Calculated properties

Compound & Space group & Method & Cell volume V [Å³] & Number of atoms in the cell \\
\hline
VNi12Ge3 & P4/mmm & r2SCAN+rVV10 & 174.1 & 16 \\